First-principles data

monoclinic C₁₄H₂₂ in #14 / HSE06 / computed smallest direct gap: 5.43 eV / computed energy gap including spin-orbit interaction: 5.39 eV
monoclinic O₁₁S₂V₂ in #14 / HSE06 / computed smallest direct gap: 3.82 eV / computed energy gap including spin-orbit interaction: 3.82 eV